r2SCAN+rVV10 run on Bi2CuZrS5 [Cmc21] finished: Drude plasma energy ħΩ_p = 1.87 eV, rms band velocity at the Fermi level = 3.62 ×10⁵ m/s, electrical resistivity times electron MFP = 55.1 ×10⁻¹⁶ Ω m², lowest plasma frequency ωp = 0.93 eV, ħω_p (max) = 2.75 eV, ρλ product along the best axis = 26.4 ×10⁻¹⁶ Ω m²
r2SCAN meta-GGA run on tetragonal Mg₅PdAg₄ [P4/mmm] finished: spectral width of the hyperbolic regime = 0.00 eV, mean imaginary part of the interband dielectric function from 800 to 2500 nm = 18
r2SCAN with HSE06 band edges run on rhombohedral indium gallium zinc oxide (ZnInGaO₄) [R3m], W_Ga defect (remark: further charges may be stable) finished: photoluminescence linewidth at 300 K for recombination of a valence-band hole with the defect in charge state +2 = 0.68 eV
HSE06 hybrid DFT run on hexagonal Ba₃NAs [P6₃/mmc] finished: formation energy = -0.87 eV atom⁻¹
r2SCAN meta-GGA run on tetragonal MgZr₃Pd₁₂ [P4/mmm] finished: C11 = 252 GPa, C12 = 132 GPa, C13 = 132 GPa, C33 = 240 GPa, C44 = 97.0 GPa, C66 = 97.4 GPa
HSE06 hybrid DFT run on triclinic Ba₂Ni₇F₁₈ [P1̄] finished: theoretical minimum direct band gap = 6.10 eV
r2SCAN meta-GGA run on monoclinic MgPd₂In₆ [C2/m] finished: ε2^inter(3 eV) = 9.2, ε2^inter(5 eV) = 4.2
r2SCAN meta-GGA run on orthorhombic ordered In₀.₂Al₀.₈P₀.₂As₀.₈ [Imm2] finished: speed of sound (shear waves, polycrystal) = 3.274 km s⁻¹, elastic-constant Debye temperature TD = 379.1 K
DFT (PBEsol) run on tetragonal NaTbO₂ [I4₁/amd], ε_biax = +1% in the (001) plane finished: length of lattice vector a = 4.649 Å, unit-cell edge length c = 10.15 Å, density = 6.475 g/cm^3, mean nearest-neighbour distance = 2.289 Å, shortest Na nearest-neighbour distance = 2.340 Å, longest Na–neighbour distance in the first coordination sphere = 2.340 Å [experimental value: unstrained NaTbO2 (α-LiFeO2 type, I41/amd): a = 4.631, c = 10.374 Å]
HSE06+BSE run on tetragonal Al₂SSe₂ [I4₁md] finished: 589 nm reflectivity = 16.39 %, index of refraction at 589 nm = 2.360
r2SCAN meta-GGA run on cubic ZrCd₃ [Pm3̄m] finished: σ_abs/V for a small spherical nanoparticle in water at λ = 400–700 nm = 17 μm²/μm³, σ_abs/V for a small spherical nanoparticle in water at λ = 700–1350 nm = 8.5 μm²/μm³
MACE-MPA-0+D3(BJ) (machine-learned potential) run on Ca6Se5 [C2/m] finished: V/N = 27.0 Å³/atom